Computed values

orthorhombic Bi₄Rh₃Ba₂ (space group Fmmm); r2SCAN+rVV10; plasma frequency: 1.99 eV; rms Fermi velocity: 2.90 ×10⁵ m/s; resistivity times mean free path: 39.8 ×10⁻¹⁶ Ω m²; lowest plasma frequency: 1.62 eV; highest plasma frequency: 2.36 eV; resistivity times mean free path along best axis: 27.9 ×10⁻¹⁶ Ω m²
Au5Sn4Sb (space group R-3m); r2SCAN meta-GGA; width of hyperbolic range: 0.00 eV; mean interband ε2 from 800 to 2500 nm: 40
triclinic Nb₃Bi₂Sr₃O₁₄ (space group P1̄); r2SCAN meta-GGA; volume: 15.7 Å³/atom
tetragonal CuNiHfSi₂ (space group I4̄m2), (0 0 1) surface plane, top layer half a plane of Si, then Hf; r2SCAN meta-GGA; work function: 4.75 eV
monoclinic Y₆CP₂Se₃ (space group C2/m); r2SCAN meta-GGA; band centre from the Fermi level (filled shells, Se 4p): -4.48 eV
trigonal PmPbKBr₆ (space group P3̄1c); r2SCAN+rVV10; electron mass (in the ab plane): 12 m_e; electron mass (along c): 19 m_e
3R-NbS₂ (space group R3m); r2SCAN+rVV10; barrier to sliding: 1.55 meV/Å²; barrier to sliding, at the harder gap if there are two: 1.55 meV/Å²
triclinic Pb₂B₂O₅ (space group P1); r2SCAN meta-GGA; mean Bader charge (Pb): 1.37 e; mean Bader charge (B): 2.42 e; mean Bader charge (O): -1.52 e
Sc4GaN2S (space group P-6m2); r2SCAN meta-GGA; states at the Fermi level per eV per atom of its element (Sc 3d): 0.65; states at the Fermi level per eV per atom of its element (Ga 4s): 0.026; states at the Fermi level per eV per atom of its element (Ga 4p): 0.32; states at the Fermi level per eV per atom of its element (N 2p): 0.032; states at the Fermi level per eV per atom of its element (S 3p): 0.039
monoclinic Nb₂YO₆ (space group C2/m); r2SCAN meta-GGA; elastic constant (C44): 60.7 GPa; elastic constant (C55): 85.3 GPa; elastic constant (C66): 35.8 GPa; elastic constant (C15): 19.9 GPa; elastic constant (C25): -6.5 GPa; elastic constant (C35): -15.9 GPa
triclinic VFeBiO₅ (space group P1̄); r2SCAN+U; distance to the next valence band of its spin: 0.03 eV
tetragonal In₂Ba₃O₆ (space group I4/mmm); r2SCAN meta-GGA; electron Frohlich coupling: 2.11; electron polaron binding: 97 meV; electron polaron mass: 0.57 m_e; mean longitudinal polar phonon: 45 meV
Zn2Si2As3P (space group C2), Li on Zn's site, in the growth that favours it most; r2SCAN with HSE06 band edges; formation energy with Fermi level at valence band top (charge 0): 1.05 eV; formation energy with Fermi level at valence band top (charge -1): 1.08 eV
tetragonal RuCoNbSc (space group P4mm); r2SCAN meta-GGA; net moment: 0.30 μB/atom
rhombohedral Ca₆N₂Se₃ (space group R3̄c), temperature: 600 K; r2SCAN meta-GGA; cubic forces at classical thermal displacements percent of harmonic: 22; four phonon percent of heat carrying phonons scattering: 15; tunnelling percent of conductivity: 28
MnAu5Zn6 (space group Immm); r2SCAN meta-GGA; states at Fermi level with spin-orbit coupling: 0.27 per eV per atom
monoclinic SrB₂S₄ (space group P2₁/c), (0 0 1) surface plane, top layer Sr, then BS; r2SCAN meta-GGA; surface energy: 0.40 J/m2
RbAgAu2S2 (space group C2/m); r2SCAN+rVV10; bulk modulus: 20 GPa
monoclinic SnKCsO₃ (space group C2/c); r2SCAN meta-GGA; energy above hull: 0.0 meV/atom; cohesive energy: 4.00 eV/atom; density: 4.80 g/cm³; formation energy with spin-orbit coupling: -1.778 eV/atom
tetragonal BiLi₃S₄ (space group I4̄2m); rev-vdW-DF2; volume: 22.6 Å³/atom
orthorhombic AgC₄N₃ (space group Ima2), As at the C position (site 3 of 3), 1 out of 32; r2SCAN+D3(BJ); lattice constant a: 7.928 Å; lattice constant b: 9.736 Å; lattice constant c: 6.269 Å; mean distance from the doped site to its nearest neighbour: 1.701 Å; change in volume per atom: 0.853 %
monoclinic CoTa₃B₄ (space group C2/m); r2SCAN meta-GGA; energy of formation: -0.72 eV/atom
tetragonal Sn₂Sc₂Y₂N (space group I4/mmm); DFT (PBEsol) (remark: without LO-TO splitting); top optical phonon: 452 cm-1
rhombohedral Ga₂PdMgSc₄ (space group R3̄m); r2SCAN meta-GGA; states at the Fermi level: 0.42 per eV per atom
CdGeN2 (space group Pna21), electrons; r2SCAN + spin-orbit coupling; Seebeck coefficient at 300 K (doping 1e+18 per cm³): -257 μV/K; Seebeck coefficient at 300 K (doping 1e+19 per cm³): -96 μV/K; Seebeck coefficient at 300 K (doping 1e+20 per cm³): -26 μV/K
Ba4CuSb3O12 (space group Im-3m); r2SCAN meta-GGA; states at the Fermi level: 0.11 per eV per atom
orthorhombic GaMgBiS₄ (space group Imma); r2SCAN meta-GGA; mean Bader charge (Bi): 1.39 e; mean Bader charge (Mg): 1.71 e; mean Bader charge (Ga): 1.36 e; mean Bader charge (S): -1.11 e
tetragonal AlRbF₄ (space group P4/mbm), (0 0 1) surface plane, top layer half a plane of Rb, then F, from the bulk band edges; r2SCAN meta-GGA; surface electron affinity: -1.93 eV
orthorhombic CoNb₂B₂ (space group Immm); r2SCAN meta-GGA; field gradient Vzz (Nb): 2.03 ×10²¹ V/m²; field gradient's asymmetry (Nb): 0.79; quadrupole coupling size (Nb): 15.7 MHz; highest NQR line (Nb): 2.48 MHz; field gradient Vzz (Co): -1.37 ×10²¹ V/m²; field gradient's asymmetry (Co): 0.43
tetragonal AlZnZr₂ (space group P4/mmm); r2SCAN meta-GGA; elastic constant (C11): 116 GPa; elastic constant (C12): 114 GPa; elastic constant (C13): 96.2 GPa; elastic constant (C33): 134 GPa; elastic constant (C44): 88.2 GPa; elastic constant (C66): 42.5 GPa
tetragonal Cu₂PdSc₂ (space group P4/mbm), (1 0 0) surface plane, slab thickness = 13.7 Å; HSE06 hybrid DFT; calculated band gap: 0.00 eV
tetragonal GaRbTe₂ (space group I4̄2d); r2SCAN+rVV10; bulk modulus: 22 GPa